Calculated properties

According to PBE+U, NiRb3O3 (P2_1/c) has a cell volume (Z = 4) of 575.1 Å³.
According to r2SCAN+rVV10, Ba2Ag3AuBi4 (P-4m2) has a cell volume of 287.3 Å³, a number of atoms in the cell of 10 and a volume per atom of 28.73 Å³.
At the r2SCAN level, ScY4LaO9 (Cm) shows a cell volume of 413.7 Å³ and a number of formula units Z of 2.
At the PET-OMat-S (machine-learned potential) level, WMoZr6N12 (Cm) shows a cell volume of 503.8 Å³ and a number of atoms in the cell of 40.